DFT results

DFT (r2SCAN) predicts that Sr2Pd5Cu5 (Pmmm) has a bulk modulus of 111 GPa.

DFT (r2SCAN) gives Zr6CoPd2 (P-62m) a bulk modulus of 121 GPa.